Computed values

## TlPb4Sb3O13 (R3m)
r2SCAN shifted to the HSE06 gap results
computed absorption onset relative to the band gap: 0.62 eV
lowest photon energy with direct absorption coefficient α<sub>dir</sub> ≥ 10 μm⁻¹: 3.79 eV
α at 589 nm (direct transitions only): 0.00 per μm
ideal solar cell efficiency for a 0.5 μm thick absorber with direct absorption only: 6.9 %

## Rh<sub>2</sub>FeAl (P4/mmm, tetragonal)
DFT (PBEsol) results
B<sub>0</sub>: 217 GPa

## Ni7Si (Fm-3m), Ge substituting for Si, 1 in 4
rVV10 results
remark: doubtful: the average over energy may be far from the value at the Fermi level itself, and can even change the other way
DOS spin polarization near E<sub>F</sub>: -38.60 %

## RbLiNd2S4 (Cmcm)
r2SCAN+rVV10 results
electron effective mass: 0.58 m₀

## LaAs<sub>2</sub> (lanthanum diarsenide) (P2<sub>1</sub>/c, monoclinic), electrons
HSE06 + SOC results
largest ratio of power factor to scattering time at 300 K: 6.9 ×10¹⁰ W/(m K² s)
largest ratio of power factor to scattering time at 600 K: 17 ×10¹⁰ W/(m K² s)
largest ratio of power factor to scattering time at 900 K: 28 ×10¹⁰ W/(m K² s)

## MgCo<sub>3</sub>MnO<sub>8</sub> (C2, monoclinic)
r2SCAN+U results
B<sub>0</sub>: 116 GPa

## Si<sub>2</sub>Te<sub>3</sub>S (Cm, monoclinic)
PET-OMat-S+D3(BJ) (machine-learned potential) results
remark: doubtful: the cell and its end members may not have kept one structure
SiS<sub>2</sub>–SiTe<sub>2</sub> mixing energy (Ibam endmembers as reference): 30.78 meV atom⁻¹

## Ag<sub>5</sub>(PO<sub>4</sub>)F<sub>2</sub> (Amm2, orthorhombic)
HSE06 + SOC results
thermoelectric power of the undoped crystal parallel to the a axis at 900 K: -243 μV/K
undoped b-axis Seebeck coefficient at 900 K: -780 μV/K
intrinsic c-axis thermopower at 900 K: -597 μV/K

## Au5In (C2/m)
r2SCAN meta-GGA results
minimum gold–indium bond distance d<sub>min</sub>: 2.91 angstrom
distance between nearest gold atoms: 2.92 angstrom

## Cu<sub>2</sub>HgGeSSe<sub>3</sub> (Cm, monoclinic), P = 2 GPa
r2SCAN meta-GGA results
lowest zone-center optical phonon frequency (negative if imaginary): 33.22 cm^-1

## Sc2LaSi6 (P6/mmm)
HSE06 hybrid DFT results
computed band gap E<sub>g</sub>: 0.00 eV

## SnPtS<sub>3</sub>Te (P3m1, trigonal), uniaxial [11-20] strain of +1.6%
r2SCAN+rVV10 results
a: 3.687 angstrom
c: 11.63 angstrom
D<sub>calc</sub>: 6.449 g cm⁻³
average nearest-neighbor distance: 2.548 angstrom
shortest Pt nearest-neighbour distance: 2.416 angstrom
maximum distance from Pt to its first-shell neighbors: 2.438 angstrom

## Na2W4O13 (C2/m), no spin
r2SCAN meta-GGA results
computed smallest direct band-gap energy E<sub>g</sub>,dir: 2.85 eV

## V<sub>5</sub>S<sub>4</sub> (I4/m, tetragonal)
HSE06 hybrid DFT results
computed smallest direct band-gap energy E<sub>g</sub>,dir: 1.06 eV

## Ta<sub>3</sub>Rh<sub>4</sub>In (Pmma, orthorhombic)
r2SCAN meta-GGA results
real part of the dielectric function at 633 nm: 0.32
imaginary permittivity ε″ at 633 nm: 24

## β-silicon nitride, Au<sub>Si</sub>
HSE06 hybrid DFT results
transition level ε(+1/0) measured from the VBM: 0.38 eV
transition level ε(+1/0) measured down from the CBM: 5.39 eV
transition level ε(0/−1) measured from the VBM: 1.30 eV
transition level ε(0/−1) measured down from the CBM: 4.47 eV
transition level ε(−1/−2) measured from the VBM: 2.40 eV
transition level ε(−1/−2) measured down from the CBM: 3.37 eV

## MgCN2 (R-3m), +2% biaxial strain in the (11-20) plane, other dimensions held
r2SCAN meta-GGA results
energy difference ΔE with respect to the unstrained lattice: 8.280 meV atom⁻¹
mean in-plane stress σ<sub>∥</sub> (positive = tensile): 6.263 GPa

## beta-vanadium pentoxide
r2SCAN+rVV10 results
convex hull distance ΔE<sub>hull</sub>: 16 meV atom⁻¹
E<sub>coh</sub> per atom: 5.94 eV per atom
D<sub>calc</sub>: 3.87 g cm⁻³
lab value: V2O5 (Pmmn): cohesive energy 5.56 eV per atom, density 3.36 g/cm³ (293 K)

## TlSbSe2 (P-1)
r2SCAN+rVV10 results
κ<sub>ph</sub>,a (300 K, r2SCAN BTE): 0.51 W/(m·K)
κ<sub>L</sub> along b at 300 K (r2SCAN, phonon BTE): 0.38 W/(m·K)
lattice contribution to the c-axis thermal conductivity at 300 K from Boltzmann transport theory at the r2SCAN level: 0.62 W/(m·K)
phonon mean free path at which the normalized cumulative κ<sub>L</sub> reaches 0.5 (BTE with r2SCAN, T = 300 K): 9.6 nm
lattice contribution to the thermal conductivity at 300 K (directional average, single isotope per element, r2SCAN + BTE): 0.50 W/(m·K)
4ph scattering rate Γ<sub>4ph</sub> normalised by the total rate for heat-carrying modes at 300 K (BTE with r2SCAN force constants): 13.6 %

## Zn3Sn2O7 (Cmc21), at 300 K
r2SCAN meta-GGA results
phonon frequency at 50% of cumulative κ<sub>lat</sub> (grain size 100 nm): 72 cm^-1
phonon frequency at 90% of cumulative κ<sub>lat</sub> (grain size 100 nm): 223 cm^-1

## Pd<sub>4</sub>Se(110)/CaS(100) junction
r2SCAN+rVV10 results
minimum distance across the interface d<sub>min</sub>: 2.33 angstrom
interface dipole (ID): 1.16 eV

## MnFe<sub>15</sub> (Pm-3m, cubic)
SevenNet-l3i5 (machine-learned potential) results
formation energy from the elements: -0.01 eV per atom

## Ba<sub>2</sub>GaSe (Cmcm, orthorhombic), (0 0 1) facet, film thickness 4.5 Å
PET-OMAD-S (machine-learned potential) results
γ<sub>surf</sub>: 0.46 J m⁻²

## Ca<sub>2</sub>NF (calcium nitride fluoride) (R-3m, rhombohedral)
HSE06 hybrid DFT results
computed band gap E<sub>g</sub>: 3.11 eV

## AuSb<sub>2</sub>/AlGaSb<sub>2</sub>(001) contact
r2SCAN with HSE06 band edges results
remark: this method failed its lab check
electron barrier height: 0.54 eV
hole barrier height: 0.31 eV

## BiIn2AlSe6 (C2/c)
r2SCAN+rVV10 results
absolute value of the nuclear quadrupole coupling constant of indium: 241 MHz
maximum indium nuclear quadrupole resonance (NQR) frequency: 39.2 MHz
principal component of the electric field gradient at the aluminum site: -1.68 ×10²¹ V/m²
aluminum electric field gradient (EFG) asymmetry parameter: 0.82
absolute value of the nuclear quadrupole coupling constant of aluminum: 5.96 MHz
maximum aluminum nuclear quadrupole resonance (NQR) frequency: 1.62 MHz

## Cs<sub>3</sub>W<sub>2</sub>Cl<sub>9</sub> (P6<sub>3</sub>/mmc, hexagonal)
r2SCAN+U+rVV10 results
single-axis rms displacement u<sub>rms</sub> (Cs, 0 K): 0.050 angstrom
single-axis rms displacement u<sub>rms</sub> (W, 0 K): 0.037 angstrom
single-axis rms displacement u<sub>rms</sub> (Cl, 0 K): 0.061 angstrom

## ErMnGe (Pnma)
r2SCAN meta-GGA results
B<sub>0</sub>: 86 GPa

## ThCo<sub>2</sub>Sn (Fm-3m, cubic), elements: metals
r2SCAN meta-GGA results
minimum anti-site pair energy: 2.52 eV

## Bi2TeO6 (P21/c), Te on Bi's site, in equilibrium with the phases into which the crystal would decompose
r2SCAN with HSE06 band edges results
remark: further charges may be stable
defect formation enthalpy with the Fermi energy at midgap: 1.21 eV

## Mg<sub>9</sub>In<sub>2</sub>Sn (P4/mmm, tetragonal)
r2SCAN meta-GGA results
absorptive part of the interband relative permittivity at 3 eV: 8.3
absorptive part of the interband relative permittivity at 5 eV: 1.3

## Li<sub>2</sub>SrSnO<sub>4</sub> (I-42m, tetragonal)
r2SCAN meta-GGA results
principal component of the electric field gradient at the lithium site: 0.34 ×10²¹ V/m²
lithium electric field gradient (EFG) asymmetry parameter: 0.00
absolute value of the nuclear quadrupole coupling constant of lithium: 0.332 MHz
maximum lithium nuclear quadrupole resonance (NQR) frequency: 0.166 MHz
principal component of the electric field gradient at the strontium site: 1.18 ×10²¹ V/m²
strontium electric field gradient (EFG) asymmetry parameter: 0.00